{"compound": "YScTa2Ir4Sb3P", "space_group": "Pm", "method": "HSE06", "YScTa₂Ir₄Sb₄–YScTa₂Ir₄P₄ mixing energy (Pm endmembers as reference) [meV atom⁻¹]": 31.11}